Simulation summary

ZrSiO4 (Pmmm, No. 47) / MACE-MPA-0 (machine-learned potential) / cell volume: 130.0 Å³ / number of formula units Z: 2
ScPtCuZn (F-43m, No. 216) / vdW-DF3-opt1 / cell volume: 240.6 Å³ / number of formula units Z: 4 / volume per atom: 15.04 Å³
HfZrRh2 (Cmcm) / r²SCAN / cell volume: 285.1 Å³ / number of formula units Z: 4
Ti2O (R-3m, No. 166) / r²SCAN / cell volume (hexagonal axes, Z = 3): 108.9 Å³
Ru2CoPtAl4 (P4/mmm) / PBEsol / cell volume: 103.7 Å³ / number of atoms in the cell: 8 / volume per atom: 12.97 Å³
NiCr2Te4 (C2/m) / PBE / cell volume: 317.1 Å³ / number of formula units Z: 2
Ba2As (I4/mmm, No. 139) / r2SCAN+rVV10 / cell volume (12 atoms): 444.1 Å³
Sr2EuIn7 (Cmcm, No. 63) / PBE+U / cell volume (40 atoms): 1206 Å³
AlB5N6 (P3m1) / GFN1-xTB (tight binding) / cell volume: 81.15 Å³ / number of formula units Z: 1
YRh2Ge2 (I4/mmm, No. 139) / PET-OMat-S (machine-learned potential) / cell volume (10 atoms): 177.8 Å³
BaNbO2N (P4mm) / r²SCAN / cell volume: 73.30 Å³ / number of atoms in the cell: 5 / volume per atom: 14.66 Å³
Bi3O2S2I (I4mm, No. 107) / r2SCAN+rVV10 / cell volume: 365.6 Å³ / number of atoms in the cell: 16
Hf2SnO6 (Immm, No. 71) / PBE / cell volume (18 atoms): 200.5 Å³ / volume per atom: 11.14 Å³
Ti3GaN2 (P63/mmc) / MACE-MPA-0 (machine-learned potential) / cell volume (12 atoms): 143.4 Å³
LiTaPtHg (F-43m, No. 216) / PET-OMat-S (machine-learned potential) / cell volume: 261.0 Å³ / number of formula units Z: 4
AgSn2Te3 (Immm, No. 71) / r2SCAN+rVV10 / cell volume: 343.3 Å³ / number of atoms in the cell: 12 / volume per atom: 28.61 Å³
Y2PdSb2 (P-4m2, No. 115) / r²SCAN / cell volume: 132.4 Å³ / number of formula units Z: 1
HgIn2S4 thiospinel / RPBE / cell volume (56 atoms): 1397 Å³
Ba7FeBi2O2 (I4/mmm, No. 139) / MACE-MPA-0 (machine-learned potential) / cell volume: 876.4 Å³ / number of atoms in the cell: 24
NbW2Mo8 (C2/m) / MACE-MPA-0 (machine-learned potential) / cell volume (22 atoms): 351.4 Å³
In4GaP5 (I-4) / vdW-DF-C09 / cell volume: 497.6 Å³ / number of atoms in the cell: 20
YbH2 (P63/mmc) / r²SCAN / cell volume: 62.70 Å³ / number of atoms in the cell: 6
Na4Ag3F8 (Cmmm) / r²SCAN / cell volume: 418.2 Å³ / number of formula units Z: 2
MnPd7 (Fm-3m, No. 225) / r²SCAN / cell volume (Z = 4): 477.4 Å³